Calculated properties

hexagonal TiMo4AlC2 (#187)
functional: TM
cell volume V: 107.3 Å³
number of formula units Z: 1
volume per atom: 13.42 Å³